Pr2CrGa2 (space group C2/m, monoclinic) by PBE => unit cell volume (20 atoms) 483.4 Å³